Task: estimate the r2SCAN result for perovskite MnVO3 [Pnma].
Answer: calculated whole band gap of the insulating spin 3.19 eV

Q: What does r2SCAN give for orthorhombic Al$_{3}$SiCN$_{3}$ [Pmn2$_{1}$]?
A: The volume is 10.4 Å³/atom.

Task: estimate the r2SCAN+rVV10 shifted to the HSE06 gap result for C18H16Cl2 [P-1].
Answer: refractive index at 589 nm (at 46° from c) 1.70, refractive index at 589 nm (at 34° from b) 1.85 and refractive index at 589 nm (at 58° from c) 2.11

Task: estimate the HSE06+SOC result for electrons in AuTe2Cl [Cmcm].
Answer: Seebeck coefficient at 300 K (doping 1e+21 per cm³) -55 μV/K

Task: estimate the r2SCAN with HSE06 band edges result for Eu on Sr's site in Li2SrGeS4 [I-42m] (in the growth that favours it most).
Answer: formation energy with Fermi level in mid gap -0.03 eV

Q: What does r2SCAN+rVV10 give for monoclinic GaCa$_{2}$GeP [P2$_{1}$/m]?
A: The shear modulus is 26.5 GPa, the Young's modulus is 66.2 GPa, the Poisson ratio is 0.25, the density is 3.42 g/cm³, the hydrostatic bulk modulus is 41.3 GPa and the universal anisotropy index is 0.78.

Task: estimate the r2SCAN+rVV10 result for melt-quenched amorphous aluminum titanium oxide (Al$_{0.5}$Ti$_{0.5}$O$_{1.75}$) (remark: a learned potential made the glass).
Answer: harmonic heat capacity (100 K) 0.220 J/(g K), harmonic heat capacity (150 K) 0.383 J/(g K), harmonic heat capacity (200 K) 0.522 J/(g K), harmonic heat capacity (250 K) 0.633 J/(g K), harmonic heat capacity (300 K) 0.717 J/(g K) and harmonic heat capacity (400 K) 0.830 J/(g K)

Task: estimate the r2SCAN+rVV10 result for monoclinic CrBaRbS$_{4}$ [P2$_{1}$/m].
Answer: mean Bader charge (Rb) 0.84 e, mean Bader charge (Ba) 1.48 e, mean Bader charge (Cr) 1.35 e and mean Bader charge (S) -0.92 e

Task: estimate the r2SCAN result for tetragonal CoMn$_{2}$ [I4/mmm].
Answer: plasma frequency 1.19 eV, rms Fermi velocity 2.19 ×10⁵ m/s, resistivity times mean free path 94.5 ×10⁻¹⁶ Ω m², lowest plasma frequency 0.76 eV, highest plasma frequency 1.35 eV and resistivity times mean free path along best axis 79.8 ×10⁻¹⁶ Ω m²

Task: estimate the r2SCAN result for zinc-blende CdSe (+2.4% biaxial strain in (110), no Poisson relaxation).
Answer: calculated smallest direct gap 0.850 eV
Measurements on unstrained CdSe (sphalerite, F-43m) find a band gap of 1.7 eV (300 K, direct).

Task: estimate the r2SCAN+SOC result for trigonal CrAl$_{2}$Ac$_{3}$O$_{9}$ [P$\bar{3}$m1].
Answer: orbital moments (spins along a, Cr) -0.022 μB

Q: What does r2SCAN give for monoclinic Ti$_{2}$MnLi$_{3}$S$_{6}$ [C2/m]?
A: The hole mass (along b) is 1.0 m_e, the hole mass (at 8° from a) is 6.4 m_e and the hole mass (at 8° from the normal to the ab plane) is 32 m_e.

Q: What does r2SCAN+rVV10 give for PtO2 [R-3m]?
A: The elastic constant (C11) is 378 GPa, the elastic constant (C12) is 111 GPa, the elastic constant (C13) is 33.3 GPa, the elastic constant (C33) is 62.6 GPa, the elastic constant (C44) is 16.3 GPa and the elastic constant (C14) is -3.3 GPa.

Q: What does r2SCAN give for the AlN (10$\bar{1}$0)–PdIn interface?
A: The interface energy is 2.07 J/m².

Q: What does r2SCAN+U give for monoclinic Co$_{4}$La$_{2}$Ba$_{6}$O$_{15}$ [Cc]?
A: The other spins edge below the valence band top is 0.16 eV and the other spins edge above the conduction band bottom is 0.01 eV.

Q: What does r2SCAN, with HSE06's ε∞ give for trigonal V$_{3}$K$_{3}$O$_{8}$ [P$\bar{3}$m1]?
A: The highest vibration at Γ, with the longitudinal shift is 1011 cm⁻¹.